Within HSE06 + spin-orbit coupling, HgP2 (R3m) is found to have an intrinsic thermopower at 600 K of -356 μV K⁻¹ and an intrinsic thermopower at 900 K of -216 μV K⁻¹.
Cs3Zr7BCl20 (R-3c) was studied in r²SCAN + spin-orbit coupling, where its SOC-induced valence-band spin splitting equals 0.00 meV, its VB spin-splitting coefficient α equals 0.00 eV Å, its conduction-band spin splitting equals 0.00 meV and its spin-splitting parameter α of the conduction band equals 0.00 eV Å.
CaAu2Cd5(1 1 2) (Immm) was studied in r²SCAN, where its surface energy equals 0.7 J/m^2.
BiAlSe3 (Ama2) was studied in r²SCAN, where its index of refraction for a-polarized light equals 2.944, its refractive index for polarisation parallel to the b-axis equals 2.447 and its refractive index for light polarized along the c axis equals 2.831.
Holes in Zn2Sn2Sb3P (C2) was studied in r²SCAN + spin-orbit coupling (remark: The undoped crystal's own electrons and holes change the coefficient by 10 μV/K or more up to 10¹⁹ per cm³ at 600 K and up to 10¹⁹ at 900 K, and the second set's often at heavier doping and lower temperature too. Those values, of which some even have their sign reversed, hang on the gap, and on giving electrons and holes the same relaxation time. r2SCAN usually makes a gap too narrow. HSE06 gives these bands a gap of 0.55 eV), where its Seebeck coefficient (1e+18 cm⁻³ doping, 600 K) equals 15 μV K⁻¹, its Seebeck coefficient (1e+19 cm⁻³ doping, 600 K) equals 250 μV K⁻¹ and its Seebeck coefficient (1e+20 cm⁻³ doping, 600 K) equals 138 μV K⁻¹.
Within r²SCAN+rVV10, C12H10N2O (Pc) is found to have a conduction-band effective mass of 3.30 mₑ.
Oxygen replacing fluorine in α-calcium difluoride was studied in DD-RSH-CAM, where its ZPL (h⁺ capture at q = -1) equals 7.52 eV, its reorganization energy for hole capture by the q = -1 defect equals 2.03 eV, its mean phonon energy ħω for hole capture at q = -1 equals 45 meV, its lower bound on the Huang–Rhys factor S for hole capture in charge state -1 equals 45.2, its classical hole capture barrier from the configuration coordinate diagram (initial charge -1) equals 3.71 eV and its luminescence band maximum for radiative capture of a hole by the defect with charge -1 equals 5.49 eV.
Within PBEsol, BeCd5Te6 (R3) is found to have a ΔH_f of -0.4 eV/atom.
Ti2Pd3 (Cmcm) was studied in r²SCAN, where its ΔH_f equals -0.6 eV/atom.
amorphous Si0.28B0.55H0.17 (1.849 g/cc) was studied in r²SCAN+rVV10 (remark: a learned potential made the glass; this method failed its lab check; its conductivities tend to be low), where its Allen-Feldman thermal conductivity at 600 K equals 0.585 W/m-K.
Within r²SCAN, Dy4RhIn (F-43m) is found to have an average volume per atom of 26 Å³/atom.
Within HSE06, holes in Sn2WO5 (P21/c) is found to have a maximum PF/τ at room temperature of 11 ×10¹⁰ W/(m K² s), a maximum PF/τ at 600 K of 15 ×10¹⁰ W/(m K² s) and a maximum PF/τ at 900 K of 17 ×10¹⁰ W/(m K² s).
Nb3Zn (Pm-3n) was studied in WC (remark: doubtful: it includes the strain energy of another functional's geometry), where its ΔH_f equals 0.0 eV/atom.
Within r²SCAN, Nb3AsTe3 (P63/m) is found to have a work of adhesion to MgO(001) (r2SCAN) of 0.53 J/m^2 and a wetting ratio on MgO(001) (r2SCAN) of 0.35.
Rb4MnBr6 (R-3c) was studied in r²SCAN+U+rVV10, where its mean Rb on-site force constant equals 30 N/m, its mean Mn on-site force constant equals 64 N/m and its mean Br on-site force constant equals 41 N/m.
Ba2La2Sb2O (I4/mmm) was studied in r²SCAN+rVV10, where its position of the reflectivity dip equals 400 nm and its reflectance at the local minimum of the reflection spectrum equals 31 %.
Ba2Au2BiAs (P-6m2) was studied in r²SCAN+rVV10, where its η of the EFG at Ba equals 0.00, its V_zz at the Bi nucleus equals -47.7 ×10²¹ V/m² and its η of the EFG at Bi equals 0.00.
TlSn2VCl8 (P-1) was studied in r²SCAN+U+rVV10, where its average spin moment m_s per V site including the moments it induces equals 2 μB.
Within r²SCAN+rVV10, ZnIn2TeS3 (P2/m) (evaluated at temperature T = 300 K) is found to have a phonon frequency at which cumulative κ_lat reaches 50% of the total of 35 cm^-1 and a phonon frequency at which cumulative κ_lat reaches 90% of the total of 74 cm^-1.
L12 Ag3In (under +3.38% shear between [001] and [110]) was studied in HISS (remark: without LO-TO splitting), where its highest-frequency Γ mode without LO–TO splitting equals 151 cm^-1.
Within r²SCAN, Pd2InGa (P63/mmc) is found to have an optical reflectivity R at 450 nm of 56 %, an optical reflectivity R at 550 nm of 58 %, an optical reflectivity R at 633 nm of 58 % and an optical reflectivity R at 650 nm of 59 %.
Cu2HgAl2S5 (Cm) (ordered, space group Cm, 53% unlike pairs) was studied in MACE-MPA-0 (machine-learned potential), where its relative energy taking the Cm atomic ordering with 68% unlike-species pairs as zero equals 41.06 meV/atom.
Within LDA, rock-salt lanthanum monosulphide (Fm-3m) is found to have an incompressibility of 96 GPa. As measured, it has a bulk modulus of 89 GPa.
Sn3GeS8 (P-3m1) was studied in HSE06, where its theoretical electronic band gap equals 2.0 eV.